Calculated properties

intermetallic MnCoGa2 in P4/mmm, #123
functional: r2SCAN
volume of the unit cell: 51.20 Å³
number of formula units Z: 1